First-principles data

Hf4MnCu (P4/mmm) by r2SCAN -> plasma energy 3.44 eV, root-mean-square Fermi velocity 3.63 ×10⁵ m/s, product of electrical resistivity ρ and carrier mean free path λ 16.3 ×10⁻¹⁶ Ω m², plasma frequency along the direction where it is lowest 2.40 eV, maximum plasma frequency 3.86 eV, ρ × λ (best axis) 12.8 ×10⁻¹⁶ Ω m²
NaGe2N3 (Cmc21) by r2SCAN -> rate of change of the band gap with pressure 60.7 meV/GPa, calculated V(dE_g/dV) -9.25 eV, calculated a_V (lowest direct gap) -8.58 eV, hydrostatic bulk modulus 152 GPa
CrB-type calcium monosilicide, neutral silicon vacancy, Si-rich by r2SCAN -> formation energy E_f 1.9 eV
Ag2InAlTe4 (I-4), nickel on the indium site by r²SCAN+rVV10 with HSE06 band edges -> acceptor ionization energy (−1/0) 0.53 eV, charge-state transition level (−1/0) under the CBM 0.99 eV
InGa8 (I4/mmm) by r2SCAN -> Fermi-level DOS projected onto In 5s orbitals (per eV per In atom) 0.11, Fermi-level DOS projected onto In 5p orbitals (per eV per In atom) 0.17, Fermi-level DOS projected onto Ga 4s orbitals (per eV per Ga atom) 0.10, Fermi-level DOS projected onto Ga 4p orbitals (per eV per Ga atom) 0.22
K6U5V2O23 (P21/c) by r2SCAN -> V 3d orbital occupancy per atom 2.9, occupied V 3d band center relative to the valence band maximum -3.52 eV, O 2p orbital occupancy per atom 4.6, occupied O 2p band center relative to the valence band maximum -2.43 eV
Cs2MgH4 (I4/mmm), CB electrons by HSE06 with spin–orbit coupling -> maximum PF/τ at 300 K 14 ×10¹⁰ W/(m K² s), maximum PF/τ at 600 K 47 ×10¹⁰ W/(m K² s), maximum PF/τ at 900 K 79 ×10¹⁰ W/(m K² s)
Ti2NH (P3m1) by r2SCAN -> formation energy from the elements -1.3 eV per atom
Zn2GeSiAs4 (I-4) by MACE-MPA-0 (machine-learned potential) -> Hill-averaged shear modulus G_H 29.83 GPa, Young's modulus E in the Hill approximation 78.05 GPa, C11 98.04 GPa, C12 55.80 GPa, C13 54.64 GPa, C33 86.33 GPa
W2CuSn (F-43m) by r2SCAN -> magnetic moment 0.0 μB/atom
MgCdZnSe3 (P3m1) by r²SCANh -> calculated energy gap 2.2 eV
HgSnBiAs (I212121) by PET-OMAD-S (machine-learned potential) -> formation energy from the elements 0.1 eV per atom
NbMo2Ge6 (C222) by r2SCAN -> lightness in the CIE L*a*b* color space 80, CIELAB a* -1, b* value 3, CIELAB chroma C* 3
Sr3Zn2In3 (Cmcm) by r2SCAN -> bare Drude plasma energy 3.06 eV, minimum unscreened ħω_p over polarizations 2.26 eV, lowest-energy plasmon 10.81 eV, −Re(ε)/Im(ε) at a wavelength of 633 nm 0.23, total solar absorptance of an opaque surface 42 %, T_lum (film thickness 10 nm) 28 %
BiSF (Pnma) by r²SCAN with spin–orbit coupling -> undoped a-axis Seebeck coefficient at 900 K -129 uV/K, intrinsic b-axis thermopower at 900 K -589 uV/K, Seebeck coefficient S_c of the undoped material at 900 K 324 uV/K
In4Ga2P5As (P3m1) by HSE06 -> calculated energy gap 0.9 eV
Y3PtGa3Si2 (P-62m) by r2SCAN -> DOS at E_F 0.41 per eV per atom
FeB (Cmcm), +6.75% shear strain between [100] and [001] by HSE06 -> calculated energy gap 0.0 eV; vs expt.: unstrained FeB (Pnma): band gap 0 eV (a metal, no gap)
Ca2SeS (P4/mmm), at 300 K by r2SCAN -> lattice thermal conductivity along the a axis within a single 100 nm grain 8.1 W/m-K, κ_L ∥ b (within one 100 nm grain) 8.1 W/m-K, lattice thermal conductivity along the c axis within a single 100 nm grain 6.3 W/m-K
Co4Au (I4/m), spins alternating (001) planes by PBEsol -> N(E) within ~0.4 eV of E_F 2.361 states/eV per atom, highest spin moment of any atom 0.000 μ_B, E − E(FM start) 244.2 meV per Co atom
Nb2Mo8Ga (C2/m) by r2SCAN -> lightness in the CIE L*a*b* color space 83, CIELAB a* 1, b* value 3, CIELAB chroma C* 3
SrAl2Si2 (P-3m1) by r2SCAN -> formation energy from the elements -0.4 eV per atom
NiIr2F9 (P321) by r²SCAN+U -> magnetic moment 0.1 μB/atom
FeCoZnGe (I-4m2) by r2SCAN -> average Fe Bader charge 0.17 e, average Co Bader charge -0.19 e, average Zn Bader charge 0.23 e, average Ge Bader charge -0.20 e
Na2PbCuF6 (P21/c) by r²SCAN+U -> average Na Bader charge 0.90 e, average Pb Bader charge 1.59 e, average Cu Bader charge 1.42 e, average F Bader charge -0.80 e
C6H18FeHgN4S5Sb2 (P-1) by r²SCAN+rVV10 -> Fe-site μ_spin magnitude (incl. SOC) 3.30 μ_B
wurtz-stannite Ag2ZnSiS4 by r2SCAN -> C11 96.5 GPa, C12 48.8 GPa, C13 36.7 GPa, C22 99.7 GPa, C23 58.8 GPa, C33 122 GPa
ZrN(100) [Fm-3m] deposited on Zn3Mo2O9(10-2) [P21/m] by r²SCAN+rVV10 with HSE06 band edges (remark: this method failed a lab check: a barrier's change between two metals on one substrate) -> Schottky barrier to the conduction band 1.01 eV, Schottky barrier to the valence band 3.39 eV
Mo(110) [Im-3m]/TaB2(10-11) [P6/mmm] stack by r²SCAN+rVV10 -> work per unit area to separate the interface into two free surfaces 4.59 J m-2, shortest distance across the interface 2.33 Å, contact potential difference 0.347 eV
β-AgCuPO4 by r²SCAN+U -> principal EFG component V_zz at the P site -2.09 ×10²¹ V/m², P quadrupolar asymmetry parameter η_Q 0.33
La2Ir4CuGa3 (P-4m2) by r2SCAN -> average interband ε₂ between 800 and 2500 nm 32
NpBrClF (R3m) by r²SCAN+rVV10 -> Np-site μ_spin magnitude (incl. SOC) 3.36 μ_B, net μ_spin (SOC) 3.88 μB per formula unit